First-principles data

According to r²SCAN, Ag2In4Ga (C2/m) has a 4d-projected electron count per Ag site in the occupied bands of 9.7, a normalized first moment of the occupied Ag 4d projected density of states about EF of -5.44 eV, a 5s-projected electron count per In site in the occupied bands of 1.2, a normalized first moment of the occupied In 5s projected density of states about EF of -5.21 eV, a 5p-projected electron count per In site in the occupied bands of 1.9 and a normalized first moment of the occupied In 5p projected density of states about EF of -3.32 eV.